Simulation summary

crystal, symmetry, theory, result
SrGaZr2N4, Cmcm, r2SCAN meta-GGA, average QTAIM charge of Sr 1.49 e; average QTAIM charge of Ga 1.50 e; average QTAIM charge of Zr 2.16 e; average QTAIM charge of N -1.82 e
PbGeTe2, R-3m, r²SCAN+rVV10, average QTAIM charge of Pb 0.71 e; average QTAIM charge of Ge 0.49 e; average QTAIM charge of Te -0.60 e